First-principles data

GeSiTi2Zr2 (No. 99) was studied in HISS, where its volume of the unit cell equals 107.7 Å³, its number of atoms in the cell equals 6 and its volume per atom equals 17.96 Å³.
Within r2SCAN, LiNa3 (No. 71) is found to have a unit cell volume of 267.6 Å³ and a number of formula units Z of 2.
Within r2SCAN+rVV10, BrFNbO (No. 5) is found to have a volume of the unit cell of 300.2 Å³ and a number of atoms in the cell of 16.
Within HSE06, AlIn2S2Se2 (No. 12) is found to have a cell volume of 308.3 Å³ and a number of formula units Z of 2.
As3Sc3Sr (No. 129) was studied in r2SCAN, where its unit cell volume equals 349.9 Å³ and its number of formula units Z equals 2.
Within r2SCAN, vanadium pentoxide (V2O5) (No. 43) is found to have a unit cell volume (Z = 8) of 1076 Å³.
Within r2SCAN, Al3Ni5 (No. 156) is found to have a unit cell volume of 95.85 Å³, a number of atoms in the cell of 8 and a volume per atom of 11.98 Å³.
Cs2SiSb2 (Ibam) was studied in r2SCAN, where its cell volume V (Z = 4) equals 872.2 Å³ and its volume per atom equals 43.61 Å³.
Within r2SCAN, Ge2IrKPt (No. 119) is found to have a unit cell volume of 223.3 Å³, a number of atoms in the cell of 10 and a volume per atom of 22.33 Å³.
Within r2SCAN+rVV10, ZrTe6Cl6 (Pbcm) is found to have a unit-cell volume (Z = 4) of 1579 Å³ and a volume per atom of 30.37 Å³.
Hf8Al4CN3 (P-3m1) was studied in r2SCAN, where its conventional cell volume equals 252.3 Å³ and its number of formula units Z equals 1.
TaPt4Ni4 (I4/mmm) was studied in HSE06 (remark: doubtful), where its unit cell volume equals 254.0 Å³, its number of formula units Z equals 2 and its volume per atom equals 14.11 Å³.